Calculated properties

## Hg3Te4Zn (Amm2, #38)
r2SCAN results
cell volume V: 539.5 Å³
number of atoms in the cell: 16